{"formula": "quadruple perovskite SrCu3Sn4O12", "xc": "r2SCAN+U", "phonon mean free path at 50% cumulative lattice thermal conductivity at room temperature (BTE, r2SCAN+U) [nm]": 75.4, "four-phonon scattering fraction for heat-carrying modes at room temperature from the Boltzmann transport equation with r2SCAN+U [%]": 5.0}
{"formula": "calcite-type MnCO3", "xc": "r2SCAN+U", "phonon mean free path at 50% cumulative lattice thermal conductivity at room temperature (BTE, r2SCAN+U) [nm]": 14.7, "four-phonon scattering fraction for heat-carrying modes at room temperature from the Boltzmann transport equation with r2SCAN+U [%]": 9.9}